AgCs2H3 in #14; r2SCAN; calculated E_gap 2.49 eV
platinum(II) fluoride (PtF2) in #136; HSE06; calculated E_gap 3.62 eV
CrSiSe3 in #149; HSE06; calculated E_gap 0.00 eV
Al2InPAs2 in #119, (001) biaxial strain, ε = +0.75%; r2SCAN; calculated E_gap 1.70 eV
RuTiSi in #62; r2SCAN+rVV10; calculated E_gap 0.00 eV
CsVBr3 in P63/mmc; PBE; calculated E_gap 1.47 eV
ordered LiGa0.5Al0.5O2 in #4; HSE06; calculated E_gap 5.99 eV
RhKO2 in #166; r2SCANh; calculated E_gap 2.83 eV
Tb2O2S in P-3m1; HSE06 (remark: 4f levels left out); calculated E_gap 4.06 eV
Y(OH)3·H2O in #7; r2SCAN+rVV10; calculated E_gap 5.43 eV
ZnO in F-43m; GW (G0W0@PBE); calculated E_gap 1.80 eV; vs experiment: band gap = 3.27 eV (zinc blende)
BC2N in R3m; PBE; calculated E_gap 3.84 eV; vs experiment: BC2N (phase not stated): band gap = 2.0 eV